Task: estimate the r2SCAN meta-GGA result for monoclinic LaNi₂B₃ [C2/m] (no spin).
Answer: ΔEf -0.47 eV/atom

Task: estimate the r2SCAN+rVV10 result for cubic Ba₃BiCl₃ [Pm3̄m].
Answer: magnetic moment per atom 0.00 μB/atom

Task: estimate the r2SCAN meta-GGA result for tetragonal Ba₂Fe₃O₆Te [I4/mmm].
Answer: largest atomic magnetic moment 3.49 μ_B, magnetisation μ0M 0.00 T and energy gain of the FM state over the most stable alternative spin configuration -490 meV per magnetic atom

Q: What does phonons at Γ and the response to a field (PBEsol) give for hexagonal CsNdO₂ [P6₃/mmc]?
A: The static dielectric constant εs (AMSET input) is 20.0 and the ħω_po is 50 meV.

Task: estimate the Boltzmann equation in PET-MAD, on a structure that the potential relaxed and DFT didn't result for zircon (ZrSiO₄) (temperature: 300, grain: 20).
Answer: coherence fraction κC/κL at 300 K (MLIP, BTE) 2 %, relative contribution of four-phonon processes to the scattering of heat-carrying modes at 300 K, from the Boltzmann transport equation with a machine-learned potential 4 %, phonon mean free path at 50% cumulative lattice thermal conductivity at 300 K (BTE, machine-learning potential) 49.4 nm and κl,avg (grain size 20 nm, 300 K, MLIP-BTE) 7.54 W m-1 K-1

Task: estimate the r2SCAN+rVV10 result for monoclinic InGaS₂ [Cm].
Answer: volume per atom 23.9 Å³/atom

Task: estimate the HSE06 hybrid DFT result for orthorhombic BaIn₂Te₄ [Cccm].
Answer: computed smallest valence-to-conduction band separation at the same k-point 1.85 eV

Q: What does r2SCAN+rVV10 give for monoclinic AlCrF₅ [C2/c]?
A: The volume per atom is 11.7 Å³/atom.

Task: estimate the r2SCAN+U result for orthorhombic iron(II) chromate [Cmmm].
Answer: largest atomic magnetic moment 3.84 μ_B, magnetisation μ0M 0.00 T, magnitude of the spin polarisation of the Fermi-level density of states 0.0 % and energy gain of the FM state over the most stable alternative spin configuration -33.1 meV per magnetic atom

Q: What does PET-OMAD, quasi-harmonic to first order (on a structure that the potential relaxed and DFT didn't) give for cubic NaHgSb [F4̄3m]?
A: The average linear thermal expansion coefficient at 300 K (machine-learning potential) is 27.5 ppm/°C, the Grüneisen γ (300 K, ML potential) is 1.92, the a-axis CTE at 300 K (MLIP) is 27.5 ppm/°C, the αb (300 K, MLIP) is 27.5 ppm/°C and the coefficient of linear thermal expansion parallel to c at 300 K (machine learning force field) is 27.5 ppm/°C.

Q: What does r2SCAN meta-GGA give for triclinic sodium hexafluorohafnate [P1̄]?
A: The formation energy with respect to competing phases is 10 meV per atom.

Task: estimate the r2SCAN+U result for Cs2Co2O5 [I213].
Answer: largest atomic magnetic moment 2.75 μ_B, magnetisation μ0M 0.00 T and energy gain of the FM state over the most stable alternative spin configuration -431 meV per magnetic atom